Simulation summary

HfTiS3Se [Pm] (on the lattice of HfZrS3Se) was studied in LDA, where its calculated smallest direct gap equals 0.380 eV.